First-principles data

MoTa in Imma, no. 74 by MACE-MPA-0 (machine-learned potential) → unit cell volume (Z = 4) 134.2 Å³, volume per atom 16.77 Å³
cubic zirconium mononitride by DFT (PBEsol) → unit cell volume 94.49 Å³, number of atoms in the cell 8
Ag2AlFe2Ga3Rh8 in I4/mmm, no. 139 by PET-OMat-S (machine-learned potential) → unit cell volume 457.2 Å³, number of formula units Z 2
CHf4N2 in I-4m2, no. 119 by PET-OMAD-S (machine-learned potential) → unit cell volume (Z = 2) 186.0 Å³